First-principles data

compound; space group; system; method; remark; formation energy for EF in the middle of the band gap [eV]
SnGa₂MgAs₄; I-42m, tetragonal; tin-site vacancy, in the growth that favours it most; r²SCAN+rVV10 with HSE06 band edges; further charges may be stable; 2.73
hexagonal La2O3; P-3m1; Hf on La's site, in the growth that favours it most; r²SCAN with HSE06 band edges; -; -0.52